Simulation summary

Zn₃BeSe₄ (space group I-42m, #121) by r2SCAN → heat capacity at 50 K and constant volume 56.0 J/(mol K), heat capacity at 100 K and constant volume 117.6 J/(mol K), heat capacity at 200 K and constant volume 166.4 J/(mol K), heat capacity at 298 K and constant volume 182.4 J/(mol K), heat capacity at 600 K and constant volume 195.2 J/(mol K), heat capacity at 1000 K and constant volume 197.6 J/(mol K)